First-principles data

Formula	Symmetry	Case	Method	Remark	Result
stannite Cu2CdGeSe4	I-42m	+2% biaxial strain in the (001) plane, other dimensions held	DFT-r2SCAN	-	ΔE vs. the undeformed cell 7.408 meV per atom; half-trace of the in-plane stress tensor (compression negative) 2.562 GPa
wurtzite zinc sulfide	P6₃mc	+1.5% shear strain between [0001] and [11-20]	WC	-	ΔE vs. the undeformed cell 0.335 meV per atom; tangential stress 0.371 GPa
Au₅Mn	Pmmn	-1.2% biaxial strain in the (100) plane	SevenNet-0 (machine-learned potential)	-	ΔE vs. the undeformed cell 0.747 meV per atom; half-trace of the in-plane stress tensor (compression negative) -0.564 GPa
ZnHgSe2	Cm	-1% uniaxial strain along [001]	MACE-MPA-0 (machine-learned potential)	-	ΔE vs. the undeformed cell 0.401 meV per atom; axial stress under uniaxial loading (tensile positive) -0.468 GPa
post-perovskite ferric oxide	Cmcm	-0.8% biaxial strain in the (001) plane	DFT-PBEsol	doubtful	ΔE vs. the undeformed cell 1.554 meV per atom; half-trace of the in-plane stress tensor (compression negative) -3.607 GPa
RuAl2	I4/mmm	-1.5% biaxial strain in the (100) plane	SG4	-	ΔE vs. the undeformed cell 6.762 meV per atom; half-trace of the in-plane stress tensor (compression negative) -5.243 GPa
InRh₂Fe	P4/mmm	-1.5% uniaxial strain along [100]	MACE-MPA-0 (machine-learned potential)	-	ΔE vs. the undeformed cell 1.587 meV per atom; axial stress under uniaxial loading (tensile positive) -2.294 GPa
CdPb₂S₃	I4/mmm	+1.5% biaxial strain in the (110) plane, other dimensions held	DFT (LDA)	-	ΔE vs. the undeformed cell 5.200 meV per atom; half-trace of the in-plane stress tensor (compression negative) 2.284 GPa
delafossite ScCuO2	R-3m	+4.5% biaxial strain in the (0001) plane	CHGNet 0.3.0 (machine-learned potential)	-	ΔE vs. the undeformed cell 27.47 meV per atom; half-trace of the in-plane stress tensor (compression negative) 7.225 GPa
SnZrS₂Se₂	Cm	+1.5% biaxial strain in the (010) plane	DFT-PBEsol	-	ΔE vs. the undeformed cell 2.144 meV per atom; half-trace of the in-plane stress tensor (compression negative) 1.065 GPa
ordered In₀.₅Ga₀.₅P₀.₂₅As₀.₇₅	P3m1	+1.2% uniaxial strain along [0001]	PET-OMAD-S (machine-learned potential)	-	ΔE vs. the undeformed cell 1.307 meV per atom; axial stress under uniaxial loading (tensile positive) 1.385 GPa
ordered CdS₀.₆Te₀.₄	Imm2	+1.5% biaxial strain in the (010) plane	DFT-r2SCAN	doubtful: two programs disagree under PBEsol	ΔE vs. the undeformed cell 2.820 meV per atom
ordered Mg₀.₄Cd₀.₂Zn₀.₄O	R3̄m	-0.75% uniaxial strain along [1-100]	PET-MAD-S 1.6 (machine-learned potential)	-	ΔE vs. the undeformed cell 0.376 meV per atom; axial stress under uniaxial loading (tensile positive) -1.624 GPa
GaSc₂N₃	I4/mmm	+2% biaxial strain in the (001) plane, other dimensions held	DFT-r2SCAN	-	ΔE vs. the undeformed cell 11.77 meV per atom; half-trace of the in-plane stress tensor (compression negative) 8.492 GPa
zinc orthovanadate (Zn₃V₂O₈)	R3̄m	+2% biaxial strain in the (0001) plane	MACE-MPA-0 (machine-learned potential)	-	ΔE vs. the undeformed cell 5.017 meV per atom; half-trace of the in-plane stress tensor (compression negative) 3.356 GPa
Ca₂SrSSe₂	Immm	-1.2% biaxial strain in the (001) plane	DFT-PBEsol	-	ΔE vs. the undeformed cell 2.536 meV per atom; half-trace of the in-plane stress tensor (compression negative) -1.341 GPa
In2Ga2BAs5	I-4m2	+4.5% uniaxial strain along [110], other dimensions held	DFT (LDA)	-	ΔE vs. the undeformed cell 14.43 meV per atom; axial stress under uniaxial loading (tensile positive) 4.547 GPa
Ag₂BaSiO₃Se	Cmm2	+1% biaxial strain in the (100) plane	PET-MAD-S 1.6 (machine-learned potential)	-	ΔE vs. the undeformed cell 0.988 meV per atom; half-trace of the in-plane stress tensor (compression negative) 0.878 GPa
In₂Y₄O	P2₁/m	-1% biaxial strain in the (001) plane	MACE-MPA-0 (machine-learned potential)	-	ΔE vs. the undeformed cell 1.426 meV per atom; half-trace of the in-plane stress tensor (compression negative) -0.866 GPa
Cu₄CdCaO₆	Pmm2	+1% biaxial strain in the (001) plane	PET-MAD-S 1.6 (machine-learned potential)	-	ΔE vs. the undeformed cell 1.481 meV per atom; half-trace of the in-plane stress tensor (compression negative) 1.977 GPa
Mg₂GeSe₄	Fd3̄m	+0.75% biaxial strain in the (001) plane	DFT-PBEsol	-	ΔE vs. the undeformed cell 0.546 meV per atom; half-trace of the in-plane stress tensor (compression negative) 0.524 GPa
zincblende mercury selenide	F4̄3m	-1% uniaxial strain along [111]	N12	-	ΔE vs. the undeformed cell 0.555 meV per atom; axial stress under uniaxial loading (tensile positive) -0.565 GPa
Rb₂SiSb₂	Ibam	+1% biaxial strain in the (010) plane	SOGGA	-	ΔE vs. the undeformed cell 1.009 meV per atom; half-trace of the in-plane stress tensor (compression negative) 0.440 GPa
Pd₅Pt₂	C2/m	+2% biaxial strain in the (001) plane	SevenNet-l3i5 (machine-learned potential)	-	ΔE vs. the undeformed cell 7.614 meV per atom; half-trace of the in-plane stress tensor (compression negative) 3.758 GPa
K₂SeI₄	I4/mmm	+2.25% shear strain between [001] and [110]	r2SCAN+SOC	-	ΔE vs. the undeformed cell 0.249 meV per atom; tangential stress 0.081 GPa
NaKCs₂OI₂	Immm	+2.4% biaxial strain in the (001) plane, other dimensions held	DFT-PBEsol	-	ΔE vs. the undeformed cell 5.264 meV per atom; half-trace of the in-plane stress tensor (compression negative) 0.894 GPa
ZrSi2C3	Imm2	+3% uniaxial strain along [010], other dimensions held	vdW-DF	-	ΔE vs. the undeformed cell 10.71 meV per atom; axial stress under uniaxial loading (tensile positive) 8.726 GPa
SnSi₆C	Pm	-2.25% biaxial strain in the (100) plane, other dimensions held	DFT-r2SCAN	-	ΔE vs. the undeformed cell 15.31 meV per atom; half-trace of the in-plane stress tensor (compression negative) -6.126 GPa
3R-copper aluminum oxide	-	+1.5% biaxial strain in the (10-10) plane	PET-OMat-S (machine-learned potential)	-	ΔE vs. the undeformed cell 6.161 meV per atom; half-trace of the in-plane stress tensor (compression negative) 6.240 GPa
ZrFeCo4	F-43m	-3.6% biaxial strain in the (001) plane	DFT (LDA)	-	ΔE vs. the undeformed cell 34.46 meV per atom; half-trace of the in-plane stress tensor (compression negative) -13.34 GPa
GaZn₂AgSe₄	I4̄2m	+1.2% uniaxial strain along [110]	Hartree-Fock	-	ΔE vs. the undeformed cell 0.736 meV per atom; axial stress under uniaxial loading (tensile positive) 0.744 GPa
M'-LuTaO4	P2/c	-0.75% biaxial strain in the (010) plane	PET-MAD-S 1.6+D3(BJ) (machine-learned potential)	-	ΔE vs. the undeformed cell 1.504 meV per atom; half-trace of the in-plane stress tensor (compression negative) -2.786 GPa